First-principles data

When Mn4Fe3CoAl4 in I4mm is calculated with DFT (PBEsol), the unit cell volume is 273.0 Å³ and the number of formula units Z is 2.
We ran r2SCAN meta-GGA on orthorhombic osmium diboride in No. 59 and found that its unit cell volume (Z = 2) is 55.19 Å³.
We ran r2SCAN meta-GGA on CrWPt8Pd2 in No. 69 and found that its unit cell volume (Z = 4) is 721.9 Å³ and its volume per atom is 15.04 Å³.
We ran DFT (PBEsol) on BaCuF6 in No. 166 and found that its unit cell volume (hexagonal axes) is 328.1 Å³, its number of formula units Z is 3 and its volume per atom is 13.67 Å³.
When HfNbWAl9 in No. 42 is calculated with r2SCAN meta-GGA, the unit cell volume is 756.1 Å³ and the number of atoms in the cell is 48.
When NiWO4 in P2/c is calculated with r2SCAN meta-GGA, the unit cell volume is 127.2 Å³ and the number of formula units Z is 2.
We ran PET-OMat-S (machine-learned potential) on diamond cubic silicon in No. 227 and found that its unit cell volume (8 atoms) is 163.4 Å³ and its volume per atom is 20.42 Å³.
We ran DFT (PBEsol) on MgZn5Se6 in No. 155 and found that its unit cell volume (hexagonal axes) is 822.2 Å³, its number of formula units Z is 3 and its volume per atom is 22.84 Å³.
We ran r2SCAN+rVV10 on Sr4CaS5 in No. 139 and found that its unit cell volume (20 atoms) is 528.0 Å³.
We ran r2SCAN meta-GGA on MoCd4 in No. 229 and found that its unit cell volume is 274.8 Å³, its number of formula units Z is 2 and its volume per atom is 27.48 Å³.
When MoCo2 in No. 227 is calculated with r2SCAN meta-GGA, the unit cell volume (Z = 8) is 296.1 Å³.
We ran PET-MAD-S 1.6 (machine-learned potential) on LuNbO4 (lutetium niobate) in No. 115 and found that its unit cell volume is 66.21 Å³ and its number of atoms in the cell is 6.